Calculated properties

compound	space group	case	theory	E_surf [J/m^2]
La2Pd4InSn3	P-4m2	(112) surface, ending in PdSn over La2Pd2InSn	DFT (r2SCAN)	1.0
rhombohedral Ti₃Mg₂O₈	R3̄m	(112̄0) facet	DFT (r2SCAN)	1.0
NpRu2Si2	I4/mmm	(100) surface, 6.2 Å film	DFT (PBEsol)	2.4
orthorhombic AlDyO₃	Pnma	(010) facet	DFT (r2SCAN)	1.7